Simulation summary

MgZn5S4Se2 (P3m1), +1% biaxial strain in the (0001) plane
functional: HSE
computed bandgap: 2.76 eV

Sn2GeSi (Pmm2)
functional: HSE
enthalpy of formation: 0.13 eV/atom

GeTe2 (P-3m1)
functional: GGA-PBEsol
density of electronic states g(E) within roughly 0.2 eV on either side of the Fermi level: 0.561 states/eV per atom
average Fermi velocity: 10.91 10⁵ m/s

In4AlAsSb4 (Imm2), Sn_Sb center (site 2 of 4), 1-in-12 replacement
functional: GGA-PBEsol
computed HOMO-LUMO gap: 0.000 eV

yuanjiangite (AuSn), ε = +3% along [1-100], all other strain components zero
functional: HSE
lowest ω_opt(Γ) (< 0 if imaginary): 45.62 cm^-1

V2Ir3Al (P4/mmm)
functional: r²SCAN
G-modulus: 141 GPa
Young's modulus (Y): 358 GPa
Poisson's ratio (μ): 0.27
mass per unit volume: 14.3 g/cm³
bulk modulus B: 262 GPa
A^U: 0.39

MnIn2I8 (C2/m)
functional: r2SCAN+U+rVV10
energy above the convex hull: 32 meV per atom
mass per unit volume: 4.79 g/cm³
formation energy with SOC: -0.634 eV/atom

Zr3Se5Te (P3m1)
functional: rVV10
lowest ω_opt(Γ) (< 0 if imaginary): 20.73 cm^-1

Ca6Si2Bi (Immm)
functional: r²SCAN
imaginary part of the dielectric constant due to interband transitions at 3 eV: 12
imaginary part of the dielectric constant due to interband transitions at 5 eV: 5.1

Ba2CdAmO6 (Fm-3m)
functional: r²SCAN
enthalpy of formation: -2.46 eV/atom

WVSe3Te (P3m1)
functional: rVV10
density of electronic states g(E) within roughly 0.4 eV on either side of the Fermi level: 0.338 states/eV per atom
degree of spin polarisation around EF: -21.39 %
highest spin moment of any atom: 0.932 μ_B

Ba2IrO4 (I41/acd)
functional: r²SCAN
total spin moment M_spin with spin–orbit coupling (SOC): 0.63 μB per formula unit

Ni2AgSn6 (C2/m)
functional: vdW-DF-cx
density of electronic states g(E) within roughly 0.2 eV on either side of the Fermi level: 0.453 states/eV per atom

Cu3GaAl2Se6 (C2), v_Se center, 4c (0.08, 0.12, 0.17)
functional: r2SCAN with HSE06 band edges
FWHM at 300 K of the luminescence from hole capture by a centre of charge -1: 0.22 eV

La2GaN3 (C2/c)
functional: r²SCAN
B/G ratio: 2.06
longitudinal sound velocity: 5.61 km s⁻¹
transverse acoustic velocity: 3.04 km s⁻¹
average sound velocity: 3.40 km s⁻¹
characteristic Debye temperature Θ: 405 K
κ_min: 1.0 W/(m K)

CsNdHgSe3 (Cmcm)
functional: r2SCAN+rVV10
isochoric specific heat capacity (298 K): 0.204 J/g·K